Calculated properties

r²SCAN+rVV10 gives amorphous Al65Ti19La16 oxide (remark: a learned potential made the glass) an electronic dielectric constant of 3.47 and a static dielectric constant ε<sub>0</sub> of 13.5.
r²SCAN+rVV10 predicts that NiAl(110) on PtSi(011) (MnP structure) has an interface distance d<sub>int</sub> of 1.86 Å.
r²SCAN+rVV10 predicts that ordered Mg<sub>0.2</sub>Cd<sub>0.8</sub>S (space group R3m) has a m<sub>h</sub> (∥ ab) of 0.85 m0 and a hole effective mass along c of 21 m0.
r²SCAN gives ordered YIn<sub>0.5</sub>Al<sub>0.5</sub> (space group P4/mmm) a first-neighbor distance r(Y–Al) of 3.19 Å and a first-neighbor distance r(Y–In) of 3.19 Å.
PBEsol+D4 gives ordered Mg<sub>0.75</sub>Hg<sub>0.25</sub>S (space group P-43m) ((110) biaxial strain, ε = +3%) a calculated lowest direct bandgap of 1.655 eV.
r²SCAN with HSE06 band edges gives a C<sub>49</sub>-TiSi<sub>2</sub>/AlSb(001) stack (remark: this method failed a lab check: a barrier's change between two contacts on one III–V crystal; this method failed a lab check: a barrier's change between two nitrides or other such compounds on Si or Ge) a φ<sub>Bn</sub> of 0.885 eV and a φ<sub>Bp</sub> of 0.686 eV.
PBEsol predicts that BiMgRaH (space group P3m1) has a hole effective mass m<sub>h</sub>* harmonically averaged over directions of 0.686 m0, an arithmetic mean of the Voigt and Reuss shear moduli of 22.30 GPa, a Hill-averaged Young's modulus of 54.44 GPa, an elastic stiffness coefficient c<sub>11</sub> of 77.50 GPa and an elastic stiffness coefficient c<sub>12</sub> of 25.23 GPa.
PBEsol gives La3P2Se (space group Immm) (on the lattice of La3P2S) a min. optical phonon freq. at Γ (imag. as negative) of 90.72 1/cm.
r²SCAN+rVV10 with HSE06 band edges predicts that Na on W's site in 2H-WS2 (space group P63/mmc) (in the growth that favours it most) (remark: further charges may be stable) has a formation energy in the 0 charge state with the Fermi level at the valence band maximum of 4.45 eV, a formation energy in the -1 charge state with the Fermi level at the valence band maximum of 4.71 eV, a formation energy in the -2 charge state with the Fermi level at the valence band maximum of 5.67 eV and a formation energy in the -3 charge state with the Fermi level at the valence band maximum of 7.21 eV.
optB88-vdW gives NiP (space group Pnma) (on the lattice of RuP) an electronic density of states near the Fermi level (within about 0.4 eV) of 0.565 states/eV per atom.
r²SCAN gives Cu<sub>2</sub>VZrGe<sub>4</sub> (space group P4mm) an incompressibility of 133 GPa.
r²SCAN gives HfCeGe<sub>2</sub>O<sub>8</sub> (space group I-4m2) an avg. Bader charge (Ce) of 2.51 e, an avg. Bader charge (Hf) of 2.82 e, an avg. Bader charge (Ge) of 2.47 e and an avg. Bader charge (O) of -1.28 e.